Calculated properties

Formula & Symmetry & Theory & Remark & Total energy with respect to the I-42m-ordered phase [meV/atom] \\
\hline
Li2MgSiS4 & #5 & vdW-DF3-opt1 & doubtful: it includes the strain energy of another functional's geometry & -7.029 \\
ordered AlAs0.25Sb0.75 & #7 & AM05 & doubtful: it includes the strain energy of another functional's geometry & 3.537 \\